Computed values

DFT (PBE) run on CuFeCl4 [P-42c] finished: unit cell volume (12 atoms) = 326.4 Å³
HSEsol run on CuAlTe2 [I-42d] finished: unit cell volume (16 atoms) = 428.8 Å³
PET-OMAD-S (machine-learned potential) run on BaAuO2 [C2/m] finished: unit cell volume = 282.3 Å³, number of atoms in the cell = 16
DFT (PBEsol) run on Pb5SnS6 [P2/m] finished: unit cell volume = 304.2 Å³, number of atoms in the cell = 12, volume per atom = 25.35 Å³
PET-OMAD-S (machine-learned potential) run on AlNbO4 [P-4m2] finished: unit cell volume (6 atoms) = 58.64 Å³
MACE-MPA-0+D3(BJ) (machine-learned potential) run on K2HgCl4 [C2/m] finished: unit cell volume = 409.2 Å³, number of atoms in the cell = 14
DFT (r2SCAN) run on MoFeAs2 [Pnma] finished: unit cell volume (Z = 4) = 246.2 Å³
SevenNet-l3i5 (machine-learned potential) run on 4H-ZnSe finished: unit cell volume = 189.5 Å³, number of atoms in the cell = 8, volume per atom = 23.68 Å³
r²SCAN+U run on K3Mn(CO3)(PO4) [P2_1/m] finished: unit cell volume = 374.7 Å³, number of formula units Z = 2, volume per atom = 14.41 Å³
DFT (r2SCAN) run on Zr3Zn4In2 [C2/m] finished: unit cell volume (Z = 2) = 335.9 Å³
OFR2 run on alpha-AlF3 [R-3c] finished: unit cell volume (hexagonal axes, 24 atoms) = 253.5 Å³
revPBE run on PtNi2Sn [Fm-3m] finished: unit cell volume (Z = 4) = 235.6 Å³, volume per atom = 14.73 Å³